Calculated properties

compound & symmetry & method & result \\
\hline
LiTl$_{3}$Mn$_{2}$Br$_{9}$ & P$\bar{3}$m1, no. 164 & r²SCAN+U+rVV10 & Tl 6s contribution to N(E$_{F}$) in states per eV per Tl atom 0.00; Tl 6p contribution to N(E$_{F}$) in states per eV per Tl atom 0.001; Mn 3d contribution to N(E$_{F}$) in states per eV per Mn atom 0.22; Br 4p contribution to N(E$_{F}$) in states per eV per Br atom 0.14 \\
WPt$_{4}$Cu & C2/m, no. 12 & r2SCAN & W 5d contribution to N(E$_{F}$) in states per eV per W atom 0.82; Pt 5d contribution to N(E$_{F}$) in states per eV per Pt atom 0.41; Cu 3d contribution to N(E$_{F}$) in states per eV per Cu atom 0.18 \\
TiTa3Nb6 & P21/m & r2SCAN & Ti 3d contribution to N(E$_{F}$) in states per eV per Ti atom 1.57; Ta 5d contribution to N(E$_{F}$) in states per eV per Ta atom 1.08; Nb 4d contribution to N(E$_{F}$) in states per eV per Nb atom 1.13 \\
ordered Pt$_{2}$Sn$_{0.5}$Ge$_{0.5}$ & C2/c, no. 15 & r2SCAN & Pt 5d contribution to N(E$_{F}$) in states per eV per Pt atom 0.12; Sn 5s contribution to N(E$_{F}$) in states per eV per Sn atom 0.042; Sn 5p contribution to N(E$_{F}$) in states per eV per Sn atom 0.20; Ge 4s contribution to N(E$_{F}$) in states per eV per Ge atom 0.029; Ge 4p contribution to N(E$_{F}$) in states per eV per Ge atom 0.18 \\
Y2CuSn2 & C2/m & r2SCAN & Y 4d contribution to N(E$_{F}$) in states per eV per Y atom 0.67; Cu 3d contribution to N(E$_{F}$) in states per eV per Cu atom 0.091; Sn 5s contribution to N(E$_{F}$) in states per eV per Sn atom 0.022; Sn 5p contribution to N(E$_{F}$) in states per eV per Sn atom 0.24 \\
Co$_{2}$Pd$_{2}$O$_{7}$ & Fd$\bar{3}$m, no. 227 & r²SCAN+U & Co 3d contribution to N(E$_{F}$) in states per eV per Co atom 0.21; Pd 4d contribution to N(E$_{F}$) in states per eV per Pd atom 0.14; O 2p contribution to N(E$_{F}$) in states per eV per O atom 0.40 \\
Cu$_{2}$BCl$_{6}$ & Ibam, no. 72 & r²SCAN+U+rVV10 & Cu 3d contribution to N(E$_{F}$) in states per eV per Cu atom 0.33; B 2p contribution to N(E$_{F}$) in states per eV per B atom 0.002; Cl 3p contribution to N(E$_{F}$) in states per eV per Cl atom 0.059 \\
HfNbAg$_{2}$Ge$_{4}$ & P4mm, no. 99 & r2SCAN & Hf 5d contribution to N(E$_{F}$) in states per eV per Hf atom 0.36; Nb 4d contribution to N(E$_{F}$) in states per eV per Nb atom 0.46; Ag 4d contribution to N(E$_{F}$) in states per eV per Ag atom 0.036; Ge 4s contribution to N(E$_{F}$) in states per eV per Ge atom 0.026; Ge 4p contribution to N(E$_{F}$) in states per eV per Ge atom 0.19 \\